Computed values

SnAg₂SrSeS₃ (P1, #1) / r2SCAN and r2SCAN+rVV10 (remark: signs depend on the cell's orientation) / linear EO (Pockels) coefficient r43: -3.07 pm/V / linear EO (Pockels) coefficient r32: -1.96 pm/V / linear EO (Pockels) coefficient r53: -1.94 pm/V / linear EO (Pockels) coefficient r11: 1.70 pm/V / linear EO (Pockels) coefficient r62: -1.68 pm/V / linear EO (Pockels) coefficient r22: 1.60 pm/V
CaAl2Si6O16 (P1) / r²SCAN (remark: signs depend on the cell's orientation) / linear EO (Pockels) coefficient r53: -0.09 pm/V / linear EO (Pockels) coefficient r21: -0.06 pm/V / linear EO (Pockels) coefficient r42: 0.05 pm/V / linear EO (Pockels) coefficient r11: 0.05 pm/V / linear EO (Pockels) coefficient r43: -0.03 pm/V / linear EO (Pockels) coefficient r62: -0.02 pm/V
HgMgSe₂ (Cm, #8) / r2SCAN and r2SCAN+rVV10 (remark: signs depend on the cell's orientation) / linear EO (Pockels) coefficient r51: 3.55 pm/V / linear EO (Pockels) coefficient r53: -3.23 pm/V / linear EO (Pockels) coefficient r33: 2.19 pm/V / linear EO (Pockels) coefficient r13: 1.97 pm/V
LaAg2BiO2S2 (P4mm) / r²SCAN (remark: signs depend on the cell's orientation) / linear EO (Pockels) coefficient r51: -54.1 pm/V / linear EO (Pockels) coefficient r13: -4.80 pm/V / linear EO (Pockels) coefficient r33: 1.50 pm/V
Zr₄Sr₃BaO₁₂ (Pm, #6) / r²SCAN (remark: signs depend on the cell's orientation) / linear EO (Pockels) coefficient r21: -0.23 pm/V / linear EO (Pockels) coefficient r23: 0.23 pm/V / linear EO (Pockels) coefficient r53: -0.23 pm/V / linear EO (Pockels) coefficient r13: -0.09 pm/V
In4Sn3O12 (P1) / r²SCAN (remark: signs depend on the cell's orientation) / linear EO (Pockels) coefficient r31: 0.17 pm/V / linear EO (Pockels) coefficient r51: -0.16 pm/V / linear EO (Pockels) coefficient r52: 0.15 pm/V / linear EO (Pockels) coefficient r41: 0.12 pm/V / linear EO (Pockels) coefficient r63: 0.11 pm/V / linear EO (Pockels) coefficient r53: -0.10 pm/V
WTa₂Ba₄O₁₂ (R3m, #160) / r²SCAN (remark: signs depend on the cell's orientation) / linear EO (Pockels) coefficient r51: -4.22 pm/V / linear EO (Pockels) coefficient r22: -2.50 pm/V / linear EO (Pockels) coefficient r13: -1.05 pm/V / linear EO (Pockels) coefficient r33: 0.25 pm/V